[HSE06 hybrid DFT] MoTi2SiC4 (space group P3m1): cell volume (8 atoms) = 97.20 Å³, volume per atom = 12.15 Å³